DFT results

NaPt2S3 [P6_3mc, No. 186] by r²SCAN -> atomic volume 20.6 Å³/atom
Zr2Pd3 [Cmcm, No. 63] by r²SCAN -> C44 24.5 GPa, C55 43.5 GPa, C66 34.6 GPa
fcc Au(110) deposited on tetragonal PbTiO3(100) by r2SCAN+rVV10 -> shortest film–substrate distance 2.32 Å, dipole-induced potential shift at the interface 1.53 eV
LaPd6As4 [P-6m2, No. 187] by r²SCAN -> C11 174 GPa, C12 129 GPa, C13 103 GPa, C33 181 GPa, C44 28.5 GPa
V2Mn3CoGa2 [R3m] by r²SCAN -> site-resolved magnetic moment (Co) 1.58 Bohr magnetons
β-Ca(110), terminated by Ca over Ca by r²SCAN -> displacement of surface calcium atoms away from the middle of the slab -0.14 Å
CaLaPdPt [Amm2, No. 38] by r²SCAN (remark: metallic, and in good metals electrons carry most of the heat) -> B/G 2.71, longitudinal wave velocity 3.56 km/s, S-wave velocity VS 1.77 km/s, average speed of sound 1.98 km/s, Debye characteristic temperature 204 K, lower limit of lattice thermal conductivity 0.47 W/(m K)
K2YNpSe4 [P2/m] by r2SCAN+rVV10 shifted to the HSE06 gap -> computed E_onset − Eg 0.03 eV, E_onset (direct absorption, α = 10/μm) 2.35 eV, α_dir(589 nm) 6.9 per μm, ideal PCE at 0.5 μm absorber thickness (direct transitions only) 28.9 %
Y5Ni2Si [I4/mcm, No. 140] by r²SCAN -> CIELAB lightness L* 78, CIE a* 1, yellowness (b*) 6, C* 6
SbOF3 [Cmcm, No. 63] by r2SCAN+rVV10 -> average Bader volume of Sb 8.4 Å³, average Bader volume of O 14.5 Å³, average Bader volume of F 13.6 Å³
CsPbScCl6 [P312] by r2SCAN+rVV10 -> average Cs Bader charge 0.90 e, average Pb Bader charge 1.35 e, average Sc Bader charge 2.02 e, average Cl Bader charge -0.71 e
SrGe3S4 [Pm, No. 6] by r²SCAN (remark: signs depend on the cell's orientation) -> piezoelectric coefficient d11 1.5 pC/N, piezoelectric coefficient d12 -3.9 pC/N, piezoelectric coefficient d13 -4.6 pC/N, piezoelectric coefficient d15 -4.9 pC/N, piezoelectric coefficient d24 3.2 pC/N, piezoelectric coefficient d26 -6.0 pC/N